{"formula": "GaCrCo₂", "sg": "P4/mmm", "xc": "DFT-r2SCAN", "Cr NQCC (absolute value) [MHz]": 0.285, "highest NQR transition frequency for Cr [MHz]": 0.143, "principal component of the electric field gradient at the gallium site [×10²¹ V/m²]": -4.01, "EFG asymmetry (Ga)": 0.00, "Ga NQCC (absolute value) [MHz]": 16.6, "highest NQR transition frequency for Ga [MHz]": 8.28}
{"formula": "Al₂CuCa₂", "sg": "Immm", "xc": "DFT-r2SCAN", "Cu NQCC (absolute value) [MHz]": 10.8, "highest NQR transition frequency for Cu [MHz]": 5.98, "principal component of the electric field gradient at the aluminum site [×10²¹ V/m²]": -1.56, "EFG asymmetry (Al)": 0.13, "Al NQCC (absolute value) [MHz]": 5.54, "highest NQR transition frequency for Al [MHz]": 1.66}